Computed values

r2SCAN gives YHfNi2P2 (P6_3/mmc, no. 194) a formation energy relative to the convex hull of 5 meV/atom, a cohesive energy of 5.67 eV per atom, a DOS at E_F of 0.40 per eV per atom, a bare Sommerfeld coefficient of 5.58 mJ/(mol K²), a D_calc of 7.93 g cm⁻³ and a formation energy E_f calculated with spin–orbit coupling (SOC) of -1.241 eV per atom. r2SCAN predicts that Ta3CoB7 (Cmcm, no. 63) has a formation energy relative to the convex hull of 79 meV/atom, a cohesive energy of 7.13 eV per atom, a DOS at E_F of 0.34 per eV per atom, a bare Sommerfeld coefficient of 8.8 mJ/(mol K²), a D_calc of 11.43 g cm⁻³ and a formation energy E_f calculated with spin–orbit coupling (SOC) of -0.591 eV per atom. r2SCAN predicts that Fe2PdPt3 (Fddd) has a formation energy relative to the convex hull of 41 meV/atom, a cohesive energy of 5.33 eV per atom, a DOS at E_F of 0.53 per eV per atom, a bare Sommerfeld coefficient of 7.56 mJ/(mol K²), a D_calc of 15.43 g cm⁻³ and a formation energy E_f calculated with spin–orbit coupling (SOC) of -0.235 eV per atom. r2SCAN gives Fe5Ge2 (C2/m, no. 12) a formation energy relative to the convex hull of 59 meV/atom, a cohesive energy of 4.45 eV per atom, a DOS at E_F of 0.52 per eV per atom, a bare Sommerfeld coefficient of 8.54 mJ/(mol K²) and a D_calc of 8.06 g cm⁻³. r2SCAN predicts that HfNbAu6 (C2/m) has a formation energy relative to the convex hull of 95 meV/atom, a cohesive energy of 4.41 eV per atom, a DOS at E_F of 0.52 per eV per atom, a bare Sommerfeld coefficient of 9.92 mJ/(mol K²), a D_calc of 17.03 g cm⁻³ and a formation energy E_f calculated with spin–orbit coupling (SOC) of -0.270 eV per atom. r2SCAN+rVV10 predicts that Ba2MgAu3Sb4 (P-4m2, no. 115) has a formation energy relative to the convex hull of 53 meV/atom, a cohesive energy of 3.61 eV per atom, a DOS at E_F of 0.13 per eV per atom, a bare Sommerfeld coefficient of 3.1 mJ/(mol K²), a D_calc of 8.49 g cm⁻³ and a formation energy E_f calculated with spin–orbit coupling (SOC) of -0.723 eV per atom. r2SCAN gives TaFeSi2 (Immm, no. 71) a formation energy relative to the convex hull of 25 meV/atom, a cohesive energy of 5.92 eV per atom, a DOS at E_F of 0.36 per eV per atom, a bare Sommerfeld coefficient of 3.40 mJ/(mol K²), a D_calc of 9.41 g cm⁻³ and a formation energy E_f calculated with spin–orbit coupling (SOC) of -0.429 eV per atom. r2SCAN+rVV10 gives Sr3RhBi3 (C2/m, no. 12) a formation energy relative to the convex hull of 84 meV/atom, a cohesive energy of 3.56 eV per atom, a DOS at E_F of 0.50 per eV per atom, a bare Sommerfeld coefficient of 8.26 mJ/(mol K²), a D_calc of 7.37 g cm⁻³ and a formation energy E_f calculated with spin–orbit coupling (SOC) of -0.785 eV per atom.